DFT results

Formula & Space group & Functional & Result \\
\hline
RuPb2Cl8 & C2/m & r²SCAN+rVV10 & effective mass of electrons in the layer plane 20 m_0; density of states effective mass for electrons 13 m_0; effective conduction band density of states (300 K) 1.2e+21 cm⁻³; energy separation to the next conduction band of the same spin 0.04 eV; effective mass of holes 3.5 m_0; in-plane hole effective mass 2.5 m_0 \\
monoclinic AuRhCl$_{4}$ & C2/c, no. 15 & r²SCAN+rVV10 & effective mass of electrons in the layer plane 4.7 m_0; density of states effective mass for electrons 9.3 m_0; effective conduction band density of states (300 K) 7.1e+20 cm⁻³; energy distance from the lowest conduction band to the next 0.00 eV; effective mass of holes 6.0 m_0; in-plane hole effective mass 4.3 m_0 \\
orthorhombic ordered AuBr$_{0.25}$Cl$_{0.75}$ & Cmm2, no. 35 & r²SCAN+rVV10 & effective mass of electrons in the layer plane 0.90 m_0; density of states effective mass for electrons 1.4 m_0; effective conduction band density of states (300 K) 4.1e+19 cm⁻³; energy distance from the lowest conduction band to the next 0.40 eV; effective mass of holes 0.80 m_0; in-plane hole effective mass 0.55 m_0 \\
monoclinic Mn$_{2}$VI$_{6}$ & C2/m, no. 12 & r²SCAN+U+rVV10 & effective mass of electrons in the layer plane 0.96 m_0; density of states effective mass for electrons 2.8 m_0; effective conduction band density of states (300 K) 1.2e+20 cm⁻³; energy separation to the next conduction band of the same spin 0.07 eV; effective mass of holes 1.3 m_0; in-plane hole effective mass 0.87 m_0 \\
US4Cl & P-1 & r²SCAN+rVV10 & effective mass of electrons in the layer plane 4.7 m_0; density of states effective mass for electrons 8.4 m_0; effective conduction band density of states (300 K) 6.1e+20 cm⁻³; energy separation to the next conduction band of the same spin 0.06 eV; effective mass of holes 3.6 m_0; in-plane hole effective mass 2.5 m_0 \\